Computed values

We ran r2SCAN meta-GGA on YScAl3Si2 (Cm) and found that its imaginary part of the interband dielectric function at 3 eV is 21 and its imaginary part of the interband dielectric function at 5 eV is 9.2.
When tetragonal Sr2MgIn3Ga4 (#115) is calculated with r2SCAN meta-GGA, the average Sr Bader charge is 1.39 e, the average Mg Bader charge is 1.44 e, the average In Bader charge is -0.35 e and the average Ga Bader charge is -0.79 e.
When monoclinic CuScS2 (#12) is calculated with r2SCAN meta-GGA, the ΔE_hull is 0.0 meV per atom, the cohesive energy per atom is 4.95 eV per atom and the D_calc is 3.95 g/cc.
We ran r2SCAN meta-GGA on orthorhombic MnCo (#74) and found that its ΔEf is -0.1 eV per atom.
When orthorhombic BiMnSe2Br (#62) is calculated with r2SCAN+rVV10, the magnitude of e²qQ/h at the Mn site is 19.4 MHz, the highest nuclear quadrupole resonance frequency of manganese is 5.63 MHz, the principal component of the electric field gradient at the bromine site is -13.6 ×10²¹ V/m², the bromine electric field gradient (EFG) asymmetry parameter is 0.36, the magnitude of e²qQ/h at the Br site is 101 MHz and the highest nuclear quadrupole resonance frequency of bromine is 51.8 MHz.
When InP/In0.625Al0.375As0.625P0.375, (110) orientation, at the in-plane lattice constant of InP is calculated with HSE06 + spin-orbit coupling, the Ec(In0.625Al0.375As0.625P0.375) - Ec(InP) is 0.186 eV, the Ev(InP) - Ev(In0.625Al0.375As0.625P0.375) is -0.124 eV, the calculated energy gap of InP is 1.384 eV and the calculated energy gap of In0.625Al0.375As0.625P0.375 is 1.446 eV.
When K3ScTa2O9 (P-3m1) is calculated with MACE-MPA-0 (machine-learned potential), the compression modulus is 125 GPa.
When Y6ZnSb2 (P-62m) is calculated with r2SCAN+rVV10, the Y–Zn nearest-neighbor distance is 2.92 Å and the Y–Sb nearest-neighbor distance is 3.17 Å.
We ran r2SCAN meta-GGA on orthorhombic CaLaRh2Al4 (#38) and found that its imaginary part of the interband dielectric function at 0.5 eV is 80, its imaginary part of the interband dielectric function at 0.75 eV is 48, its imaginary part of the interband dielectric function at 1 eV is 35, its imaginary part of the interband dielectric function at 1.25 eV is 27, its imaginary part of the interband dielectric function at 1.5 eV is 18 and its imaginary part of the interband dielectric function at 2 eV is 12.
We ran r2SCAN meta-GGA on Y4NiZn3 (P4/mmm) and found that its unscreened Drude plasma frequency ħω_p is 3.86 eV, its unscreened plasma energy (minimum over polarisation directions) is 3.33 eV, its position of the lowest plasmon resonance is 12.76 eV, its opaque-surface solar absorptance α_sol is 45 %, its luminous transmittance T_lum for a 10 nm thin film is 33 % and its width of the hyperbolic region is 0.00 eV.
When hexagonal Gd3CuGeS7 (#173) is calculated with r2SCAN meta-GGA, the u_rms of S along c at 298 K is 0.093 Å and the r.m.s. amplitude of thermal vibration of S transverse to the c-axis at T = 298 K is 0.086 Å.
We ran DFT-LDA on trigonal KNaTiF6 (#149) and found that its calculated band-gap energy is 5.0 eV.
When ZnTe(110) with a RhSi overlayer is calculated with r2SCAN with HSE06 band edges (remark: this method failed a lab check: a barrier's change between two contacts on one III–V crystal; this method failed a lab check: a barrier's change between two nitrides or other such compounds on Si or Ge), the n-type barrier height is 1.14 eV and the p-type barrier height is 0.81 eV.
When holes in orthorhombic Y3InO6 (#36) is calculated with HSE06 + spin-orbit coupling, the absolute Seebeck coefficient S(T = 900 K) at doping level N = 1e+18 cm⁻³ is 827 μV K⁻¹, the absolute Seebeck coefficient S(T = 900 K) at doping level N = 1e+19 cm⁻³ is 629 μV K⁻¹, the absolute Seebeck coefficient S(T = 900 K) at doping level N = 1e+20 cm⁻³ is 430 μV K⁻¹ and the absolute Seebeck coefficient S(T = 900 K) at doping level N = 1e+21 cm⁻³ is 235 μV K⁻¹.
We ran BEEF-vdW on tetragonal Sr3Zn (#123) and found that its density of states within about 0.4 eV of the Fermi energy is 1.054 states/eV per atom.
When tetragonal CaPd2Zn2 (#139) is calculated with r2SCAN meta-GGA, the Fermi-level DOS projected onto Ca 3d orbitals (per eV per Ca atom) is 0.28, the Fermi-level DOS projected onto Pd 4d orbitals (per eV per Pd atom) is 0.11 and the Fermi-level DOS projected onto Zn 3d orbitals (per eV per Zn atom) is 0.007.
When tetragonal SrLaBi (#139) is calculated with r2SCAN+rVV10, the perceptual lightness L* is 67, the CIELAB a* is 0.00, the colour coordinate b* is -5 and the metric chroma C*ab is 5.
We ran HSE06 hybrid DFT on rhombohedral MgSc2SiO6 (#148) and found that its electron band mass is 1.62 m_e.
We ran r2SCAN with HSE06 band edges on a tin substitutional on carbon in 4H-silicon carbide (Wyckoff 2b, x = 1/3, y = 2/3, z = 0.44, at the chemical potential limit most favourable to the defect) and found that its energy of formation for net charge +4 with the electron chemical potential at the VBM is 6.16 eV, its energy of formation for net charge +3 with the electron chemical potential at the VBM is 5.93 eV, its energy of formation for net charge +2 with the electron chemical potential at the VBM is 6.21 eV, its energy of formation for net charge +1 with the electron chemical potential at the VBM is 6.79 eV, its energy of formation for net charge 0 with the electron chemical potential at the VBM is 7.91 eV and its energy of formation for net charge -1 with the electron chemical potential at the VBM is 11.43 eV.
We ran r2SCAN meta-GGA on LaIr2P (P6222) and found that its Fermi-level DOS projected onto La 5d orbitals (per eV per La atom) is 0.24, its Fermi-level DOS projected onto La 4f orbitals (per eV per La atom) is 0.041, its Fermi-level DOS projected onto Ir 5d orbitals (per eV per Ir atom) is 0.19 and its Fermi-level DOS projected onto P 3p orbitals (per eV per P atom) is 0.15.
We ran r2SCAN+rVV10+SOC on MgBeGe2As4 (I-4) and found that its ΔEf is -0.3 eV per atom.
When tetragonal La5Cu4Zn (#123) is calculated with r2SCAN meta-GGA, the reflectance at a wavelength of 450 nm is 55 %, the reflectance at a wavelength of 550 nm is 54 %, the reflectance at a wavelength of 633 nm is 54 % and the reflectance at a wavelength of 650 nm is 54 %.
When electrons in CuMgInTe3 (Cm) is calculated with r2SCAN + spin-orbit coupling (remark: The undoped crystal's own electrons and holes change the coefficient by 10 μV/K or more up to 10¹⁸ per cm³ at 900 K, and the second set's often at heavier doping and lower temperature too. Those values hang on the gap, and on giving electrons and holes the same relaxation time. r2SCAN usually makes a gap too narrow. HSE06 gives these bands a gap of 1.24 eV), the absolute Seebeck coefficient S(T = 300 K) at doping level N = 1e+18 cm⁻³ is -252 μV K⁻¹, the absolute Seebeck coefficient S(T = 300 K) at doping level N = 1e+19 cm⁻³ is -134 μV K⁻¹ and the absolute Seebeck coefficient S(T = 300 K) at doping level N = 1e+20 cm⁻³ is -71 μV K⁻¹.
We ran r2SCAN+rVV10 with HSE06 band edges on a cadmium antisite on the silver site in tetragonal AgCuCdSiTe4 (#82) (defect formation energy minimized over growth conditions) and found that its energy of formation for net charge +1 with the electron chemical potential at the VBM is -0.03 eV and its energy of formation for net charge 0 with the electron chemical potential at the VBM is 1.12 eV.